When W7Ta (space group C2/m) is calculated with RPBE, the volume of the conventional unit cell is 262.1 Å³, the number of formula units Z is 2 and the volume per atom is 16.38 Å³.
When lanthanum oxide (space group Pbcn) is calculated with DFT (PBE), the volume of the conventional unit cell (Z = 4) is 347.7 Å³.
When YPt2CdP (space group P4/nmm) is calculated with r2SCAN meta-GGA, the volume of the conventional unit cell is 193.8 Å³ and the number of atoms in the cell is 10.
When β-Sr2CrO4 (space group Pna2_1) is calculated with r²SCAN+U, the volume of the conventional unit cell is 823.8 Å³, the number of formula units Z is 8 and the volume per atom is 14.71 Å³.
We ran SevenNet-0 (machine-learned potential) on Ba4Cu2S5O (space group C2/m) and found that its volume of the conventional unit cell is 622.5 Å³ and its number of atoms in the cell is 24.
We ran r2SCAN meta-GGA on Ga2SiSe (space group I-42d) and found that its volume of the conventional unit cell is 370.5 Å³ and its number of formula units Z is 4.
When FeCo2 (space group P-3m1) is calculated with SevenNet-0 (machine-learned potential) (remark: doubtful: it relaxed to a cell whose proportions differ from the given one's by over 8%), the volume of the conventional unit cell is 32.33 Å³, the number of atoms in the cell is 3 and the volume per atom is 10.78 Å³.
When Ti8C3N (space group C222) is calculated with GFN1-xTB (tight binding), the volume of the conventional unit cell (24 atoms) is 302.9 Å³.
We ran HSE06 hybrid DFT on SnGe3C2 (space group P3m1) and found that its volume of the conventional unit cell is 101.1 Å³ and its number of formula units Z is 1.
When cotunnite-type strontium hydride (space group Pnma) is calculated with PET-OMat (a learned potential that was trained on PBE), at its own relaxed structure and not DFT's, the volume of the conventional unit cell is 179.4 Å³ and the number of atoms in the cell is 12.
We ran r²SCAN+rVV10 on bismuth oxyfluoride (space group Pnma) and found that its volume of the conventional unit cell (12 atoms) is 170.8 Å³.
When Tb3NiAl5 (space group P-62m) is calculated with r2SCAN meta-GGA, the volume of the conventional unit cell is 180.8 Å³, the number of atoms in the cell is 9 and the volume per atom is 20.09 Å³.